Task: estimate the PBEsol+DMFT result for the hexagonal Ni$_5$Pd(10-10) surface in P-62m (7.5-Å-thick slab).
Answer: electronic heat capacity coefficient γ 146.88 mJ/(mol K²)

Task: estimate the r2SCAN, harmonic result for orthorhombic CoZr$_4$N$_2$ in Cmcm.
Answer: vibrational entropy at 298 K by r2SCAN 169.4 J/(mol K), highest phonon at Γ without the LO shift by r2SCAN 493 cm⁻¹, most imaginary phonon (negative, or 0 if there is none) by r2SCAN 0 cm⁻¹, lowest optical phonon at Γ (negative if imaginary) by r2SCAN 81 cm⁻¹, mean phonon frequency by r2SCAN 260 cm⁻¹ and zero-point energy by r2SCAN 48.3 meV per atom

Q: What does r²SCAN give for cubic Mg$_4$TeSe$_3$ in P-43m?
A: The mean linear thermal expansion coefficient at 300 K is 5.922 10⁻⁶/K, the mean Grüneisen parameter at 300 K is 0.606, the heat capacity at constant pressure at 300 K is 185.12 J/(mol K) and the entropy at 298.15 K is 267.60 J/(mol K).

Task: estimate the r2SCAN+rVV10 result for Th6As2P3S in C2/m.
Answer: energy above hull 6 meV/atom, cohesive energy 6.58 eV/atom, states at Fermi level 0.53 per eV per atom, unenhanced Sommerfeld coefficient 15.1 mJ/(mol K²), density 9.08 g/cm³ and formation energy with spin-orbit coupling -1.753 eV/atom